With MS0, we obtain for cubic Hf3SnC (Pm-3m) a unit-cell volume of 89.57 Å³ and a number of atoms in the cell of 5.
Calculations on rhombohedral MgZnSi2O6 (R3) with GGA-PBEsol yield a cell volume V (hexagonal axes) of 268.1 Å³, a number of atoms in the cell of 30 and a volume per atom of 8.938 Å³.